DFT results

Crystal & Space group & Case & Functional & Electronic heat capacity coefficient γ [mJ/(mol K²)] & experiment \\
\hline
AlNbTiW & P4mm, no. 99 & (110) facet, 11.5 Å thin film & PBEsol+DMFT & 6.348 & - \\
Ir3RuO8 & Immm & - & PBEsol+DMFT & 17.82 & - \\
CoIrMgZr & F4̄3m, no. 216 & - & PBEsol+DMFT & 2.788 & - \\
AgCo₃Cu₄ & Pmm2, no. 25 & - & PBEsol+DMFT & 108.08 & - \\
CaO₄Ti₂ & Cmcm, no. 63 & shear strain of +4.5% between the [100] and [001] directions & PBEsol+DMFT & 10.927 & - \\
ZrNiGe & Pnma & -1% uniaxial strain along [010] & PBEsol+DMFT & 1.611 & - \\
Sc2Ti2CBi2 & I4/mmm & (001) surface, 7.4 Å film & PBEsol+DMFT & 15.421 & - \\
Mg2NbPd3 & P4/mmm & - & PBEsol+DMFT & 5.538 & - \\
Ag₂Ir₄MoTi & P4̄m2, no. 115 & - & PBEsol+DMFT & 12.432 & - \\
Ta2WMn & Fm-3m & (110) surface, 4.4 Å film & PBEsol+DMFT & 13.416 & - \\
Pd₂Pt₂Sn & - & thin film exposing the (100) face, approximately 9 Å in thickness, {100}-oriented in the parent tetragonal frame, nickel in place of the outermost palladium & PBEsol+DMFT & 24.730 & - \\
AuLa₂Ni₂ & Cmmm, no. 65 & - & PBEsol+DMFT & 12.355 & - \\
HfTiSi & P4/nmm & - & PBEsol+DMFT & 7.272 & - \\
Ni₃Sr & R3̄m, no. 166 & - & PBEsol+DMFT & 32.196 & - \\
CoMoW & P3m1, no. 156 & - & PBEsol+DMFT & 15.306 & - \\
Co4AlIn2Ge & Pmmm & +1.5% biaxial strain in the (001) plane & PBEsol+DMFT & 45.568 & - \\
Ruddlesden–Popper O₇Sr₃V₂ & - & under an applied pressure of 1.5 GPa & PBEsol+DMFT & 17.95 & - \\
Nb4W2CoNi & R-3m & - & PBEsol+DMFT & 30.136 & - \\
MgTaCoAu & P4mm & - & PBEsol+DMFT & 9.240 & - \\
hexagonal B₂Nb & - & shear strain of +3% between the [112̄0] and [0001] directions & PBEsol+DMFT & 2.556 & unstrained B2Nb (P6/mmm): Sommerfeld coefficient 2.331 mJ/(mol K²) \\
InPd₂Y₂ & - & thin film exposing the (100) face, roughly 8 Å in thickness, outermost Pd sites occupied by Ge & PBEsol+DMFT & 8.145 & - \\
CoH₆K₂Mg & P3̄m1, no. 164 & under an applied pressure of 7.5 GPa & PBEsol+DMFT & 9.47 & - \\
ReFe2In & Fm-3m & - & PBEsol+DMFT & 80.72 & - \\
Al₅PtRu₄ & P4/mmm, no. 123 & - & PBEsol+DMFT & 18.61 & - \\
CoCuLa₂Mg & P4/mmm, no. 123 & in the unit cell of MgLa₂CoAg & PBEsol+DMFT & 7.730 & - \\
Zr4V3Fe3W2 & R-3m & - & PBEsol+DMFT & 83.36 & - \\
NbP₂V & Pmc2₁, no. 26 & in the unit cell of VWP₂ & PBEsol+DMFT & 3.928 & - \\
AsNi₅Si & P4/mmm, no. 123 & - & PBEsol+DMFT & 12.278 & - \\
ReCoGe & P63/mmc & - & PBEsol+DMFT & 12.357 & - \\
WMoSTe3 & P3m1 & - & PBEsol+DMFT & 0.666 & - \\
C₅NbSi₃Ta & P3m1, no. 156 & under uniaxial strain of -2% in the [11̄00] direction & PBEsol+DMFT & 10.39 & - \\
Cr₂HfN & Cmmm, no. 65 & - & PBEsol+DMFT & 15.296 & - \\